[SCAN] MgCdSSe (P6_3mc): volume of the conventional unit cell = 203.6 Å³, number of formula units Z = 2, volume per atom = 25.46 Å³